DFT results

crystal, symmetry, method, result
GaNb2Rh, Pmmm, MACE-MPA-0 (machine-learned potential), cell volume (4 atoms) 64.73 Å³; volume per atom 16.18 Å³
rock-salt FRb, Fm-3m, revPBE, cell volume (Z = 4) 195.8 Å³